Simulation summary

According to r²SCAN, In5GaS6 [P21/m] has a calculated direct-gap volume deformation potential aV of 0.78 eV and a bulk modulus B of 26.5 GPa.

At the r²SCAN level, ZnBeSe2 [Cm] shows a calculated direct-gap volume deformation potential aV of -5.06 eV and a bulk modulus B of 71.8 GPa.

According to r2SCAN+U, CaMoF5 [P21/c] has a calculated direct-gap volume deformation potential aV of -1.93 eV, a volume dependence of the magnetic moment, ∂ln m/∂ln V of 0.01 and a bulk modulus B of 36.0 GPa.

According to r2SCAN+U, CaMo2O4 [Pmmn] has a calculated direct-gap volume deformation potential aV of 1.09 eV, a volume dependence of the magnetic moment, ∂ln m/∂ln V of 0.54 and a bulk modulus B of 109 GPa.

According to r²SCAN, Ag2GeSiS4 [Pmn21] has a calculated direct-gap volume deformation potential aV of 2.67 eV and a bulk modulus B of 45.7 GPa.

At the r²SCAN level, Li2PtO3 [C2/m] shows a calculated direct-gap volume deformation potential aV of -1.49 eV and a bulk modulus B of 115 GPa.

At the r2SCAN+U level, CsCrV2O7 [P2/c] shows a calculated direct-gap volume deformation potential aV of 0.95 eV, a volume dependence of the magnetic moment, ∂ln m/∂ln V of 0.08 and a bulk modulus B of 57.6 GPa.

According to r2SCAN+rVV10, Ba2SiSe2S2 [P2_1/m] has a calculated direct-gap volume deformation potential aV of -1.12 eV and a bulk modulus B of 34.3 GPa.

At the r2SCAN+rVV10 level, SrCa8Bi6 [R-3] shows a calculated direct-gap volume deformation potential aV of -0.34 eV and a bulk modulus B of 29.2 GPa.

According to r²SCAN, LaYTeO6 [P-31c] has a calculated direct-gap volume deformation potential aV of -3.65 eV and a bulk modulus B of 115 GPa.